{"formula": "Cs2Zr(IO3)6", "sg": "R-3", "case": "Cs 3d core level, reference: caesium, in space group 229", "xc": "r2SCAN", "binding energy relative to the valence band maximum [eV]": 722.08, "core-level binding energy shift [eV]": -4.52, "core-level shift excluding final-state screening [eV]": -5.91, "screening correction to the initial-state core-level shift [eV]": 1.39}
{"formula": "marcasite-type RuAs2", "sg": "Pnnm", "case": "As 3d5/2 level", "xc": "HSE06", "binding energy relative to the valence band maximum [eV]": 40.21}
{"formula": "Mo2O3", "sg": "R-3c", "case": "Mo 3d5/2 core level", "xc": "r2SCAN+U", "binding energy relative to the valence band maximum [eV]": 229.14}
{"formula": "InGa3Sb4", "sg": "P-43m", "case": "Sb 3d core level, reference: antimony, in space group 166", "xc": "r2SCAN", "binding energy relative to the valence band maximum [eV]": 527.71, "core-level binding energy shift [eV]": -0.49, "core-level shift excluding final-state screening [eV]": -0.82, "screening correction to the initial-state core-level shift [eV]": 0.33}
{"formula": "ZrSnO3", "sg": "R-3", "case": "Sn 3d level, reference: white tin, in space group 141", "xc": "r2SCAN", "binding energy relative to the valence band maximum [eV]": 485.81, "core-level binding energy shift [eV]": 0.91, "core-level shift excluding final-state screening [eV]": -0.84, "screening correction to the initial-state core-level shift [eV]": 1.75}
{"formula": "Gd4Zr3O12", "sg": "P-1", "case": "O 1s level", "xc": "HSE06", "binding energy relative to the valence band maximum [eV]": 526.10}
{"formula": "Sb8Se3S9", "sg": "P-1", "case": "Sb 3d core level, reference: antimony, in space group 166", "xc": "r2SCAN", "binding energy relative to the valence band maximum [eV]": 528.56, "core-level binding energy shift [eV]": 0.36, "core-level shift excluding final-state screening [eV]": -0.34, "screening correction to the initial-state core-level shift [eV]": 0.70}
{"formula": "Ga3AlO6", "sg": "P-1", "case": "Ga 2p3/2 level", "xc": "HSE06", "binding energy relative to the valence band maximum [eV]": 1112.02}
{"formula": "YAl7N8", "sg": "Cm", "case": "Al 2p3/2 core level", "xc": "HSE06", "binding energy relative to the valence band maximum [eV]": 71.19}
{"formula": "GaAl3Sb4", "sg": "P-43m", "case": "Ga 2p level, reference: gallium, in space group 64", "xc": "r2SCAN", "binding energy relative to the valence band maximum [eV]": 1116.64, "core-level binding energy shift [eV]": 0.24, "core-level shift excluding final-state screening [eV]": -0.22, "screening correction to the initial-state core-level shift [eV]": 0.46}
{"formula": "Ba4HfTi3O12", "sg": "I4mm", "case": "Hf 4f level, reference: hafnium, in space group 194", "xc": "r2SCAN", "binding energy relative to the valence band maximum [eV]": 13.93, "core-level binding energy shift [eV]": -0.27, "core-level shift excluding final-state screening [eV]": -2.02, "screening correction to the initial-state core-level shift [eV]": 1.75}
{"formula": "Sr2Ti6O13", "sg": "C2/m", "case": "Sr 3d level, reference: strontium, in space group 225", "xc": "r2SCAN", "binding energy relative to the valence band maximum [eV]": 134.93, "core-level binding energy shift [eV]": 0.73, "core-level shift excluding final-state screening [eV]": -0.91, "screening correction to the initial-state core-level shift [eV]": 1.64}
{"formula": "Ba2LaNbO6", "sg": "C2/m", "case": "Ba 3d level, reference: barium, in space group 229", "xc": "r2SCAN", "binding energy relative to the valence band maximum [eV]": 778.22, "core-level binding energy shift [eV]": -2.28, "core-level shift excluding final-state screening [eV]": -4.05, "screening correction to the initial-state core-level shift [eV]": 1.77}
{"formula": "Ga2TeS4", "sg": "I4/m", "case": "Te 3d level, reference: NiTe2, in space group 164", "xc": "r2SCAN", "binding energy relative to the valence band maximum [eV]": 573.34, "core-level binding energy shift [eV]": 0.72, "core-level shift excluding final-state screening [eV]": -0.43, "screening correction to the initial-state core-level shift [eV]": 1.16}
{"formula": "Sr3P6O6N8", "sg": "P-3", "case": "N 1s core level, reference: TiN, in space group 225", "xc": "r2SCAN", "binding energy relative to the valence band maximum [eV]": 396.50, "core-level binding energy shift [eV]": -0.67, "core-level shift excluding final-state screening [eV]": -2.63, "screening correction to the initial-state core-level shift [eV]": 1.96}
{"formula": "X2-Y2SiO5", "case": "Y 3d5/2 level", "xc": "HSE06", "binding energy relative to the valence band maximum [eV]": 153.37}
{"formula": "tetragonal Ba2MgSi2O7", "case": "Ba 3d5/2 level", "xc": "HSE06", "binding energy relative to the valence band maximum [eV]": 772.90}
{"formula": "SrZrO3", "sg": "P4/mbm", "case": "Sr 3d5/2 level", "xc": "HSE06", "binding energy relative to the valence band maximum [eV]": 129.95}
{"formula": "BaAgAs", "sg": "P63/mmc", "case": "Ag 3d core level, reference: silver, in space group 225", "xc": "r2SCAN", "binding energy relative to the valence band maximum [eV]": 369.08, "core-level binding energy shift [eV]": 0.78, "core-level shift excluding final-state screening [eV]": 0.34, "screening correction to the initial-state core-level shift [eV]": 0.44}
{"formula": "Sr3CaO4", "sg": "Cmmm", "case": "O 1s level, reference: IrO2, in space group 136", "xc": "r2SCAN", "binding energy relative to the valence band maximum [eV]": 527.30, "core-level binding energy shift [eV]": -2.70, "core-level shift excluding final-state screening [eV]": -4.28, "screening correction to the initial-state core-level shift [eV]": 1.58}
{"formula": "BaTeF6", "sg": "Fdd2", "case": "Ba 3d core level, reference: barium, in space group 229", "xc": "r2SCAN", "binding energy relative to the valence band maximum [eV]": 777.38, "core-level binding energy shift [eV]": -3.12, "core-level shift excluding final-state screening [eV]": -5.96, "screening correction to the initial-state core-level shift [eV]": 2.84}
{"formula": "scottyite (BaCu2Si2O7)", "case": "O 1s level", "xc": "HSE06", "binding energy relative to the valence band maximum [eV]": 527.66}
{"formula": "Mg5ZnO6", "sg": "C2/m", "case": "O 1s level", "xc": "HSE06", "binding energy relative to the valence band maximum [eV]": 526.93}
{"formula": "chalcopyrite CuBS2", "case": "B 1s level", "xc": "HSE06", "binding energy relative to the valence band maximum [eV]": 189.66}